Simulation summary

formula  space group  case  theory  electronic specific heat coefficient Cel/T [mJ/(mol K²)]
NiPd2Zn  Fm-3m  -  PBEsol+DMFT  83.44
RuIr  P6̄m2  -  PBEsol+DMFT  4.648
Mn₆GaSn₂Si₃  Cmmm  external pressure of 16 GPa  PBEsol+DMFT  56.80
Co₂Ni₃Ag  P4/mmm  -  PBEsol+DMFT  154.32